With r2SCAN+SOC, we obtain for monoclinic ZrTeS4 (P2/m, monoclinic) a valence-band spin splitting of 0.00 meV, a VB spin-splitting coefficient α of 0.00 eV Å, a spin-splitting energy ΔE (CB) of 0.00 meV and a spin-splitting coefficient αCB of 0.00 eV Å.

Calculations on triclinic CsSbTe2Se2 (P-1, triclinic) (temperature: 300) with r2SCAN+rVV10 yield a c-axis lattice thermal conductivity at 300 K from the Boltzmann transport equation with r2SCAN of 0.47 W/(m·K).

With HSE06+D3, we obtain for trigonal AlSCl (P3m1, trigonal) (uniaxially strained by +0.5% along [1-100]) a calculated direct band gap of 5.147 eV, a total energy per atom referenced to zero strain of 0.138 meV atom⁻¹ and a σ (uniaxial, tension positive) of 0.408 GPa.

With HSE06+SOC, we obtain for electrons in Cu2MgSiSe4 (Pmn21) a thermoelectric power (TEP) at 900 K with doping of 1e+18 per cubic centimetre of -448 uV/K, a thermoelectric power (TEP) at 900 K with doping of 1e+19 per cubic centimetre of -260 uV/K and a thermoelectric power (TEP) at 900 K with doping of 1e+20 per cubic centimetre of -142 uV/K.

With r2SCAN with HSE06 band edges, we obtain for a N-for-O substitution in orthorhombic MgTa2O6 (Pbcn, orthorhombic) (8d site (0.24, 0.37, 0.42)) a PL FWHM (300 K, electron capture, initial charge 0) of 0.69 eV.

Calculations on cubic ZrAuIn (F-43m, cubic) with r²SCAN yield a calculated density of 9.90 g/cc, an energy relative to competing phases of -75 meV atom⁻¹ and an atomisation energy per atom of 4.45 eV per atom.

Calculations on hexagonal Mn2AuC (P63/mmc, hexagonal) with r²SCAN yield a 3d-projected electron count per Mn site in the occupied bands of 5.6, a centroid of the occupied Mn 3d PDOS (EF = 0) of -3.06 eV, a 5d-projected electron count per Au site in the occupied bands of 9.7, a centroid of the occupied Au 5d PDOS (EF = 0) of -4.75 eV, a 2p-projected electron count per C site in the occupied bands of 3.5 and a centroid of the occupied C 2p PDOS (EF = 0) of -5.19 eV.

Calculations on tetragonal Cu3In3SiSe8(110) (P-4, tetragonal) (outermost layer Cu2In2Se4, subsurface 2 Se, from the bulk band edges) with r2SCAN+rVV10 yield a surface electron affinity χ of 4.78 eV.

With HSE06, we obtain for orthorhombic NaLi2AuO2 (Pnnm, orthorhombic) a calculated lowest direct bandgap of 3.86 eV, a calculated band gap with SOC of 3.36 eV and a calculated minimum vertical band gap in the presence of SOC of 3.41 eV.

Calculations on LiNbO3-type PbZnO3 (R3c, rhombohedral) with r²SCAN (remark: without LO-TO splitting) yield a top zone-centre optical mode of 582 cm-1.

With r²SCAN, we obtain for trigonal CsK2F3 (P-3m1, trigonal) a 5p-projected electron count per Cs site in the occupied bands of 5.9, a normalized first moment of the occupied Cs 5p projected density of states about the VBM of -5.27 eV, a 3p-projected electron count per K site in the occupied bands of 6.0, a normalized first moment of the occupied K 3p projected density of states about the VBM of -9.81 eV, a 2p-projected electron count per F site in the occupied bands of 5.8 and a normalized first moment of the occupied F 2p projected density of states about the VBM of -0.30 eV.

Calculations on tetragonal Ba4Cu3ReO12 (I4/mmm, tetragonal) with r2SCAN+U (remark: the magnetic order is undecided) yield a total magnetic moment per atom of 0.10 μ_B/atom.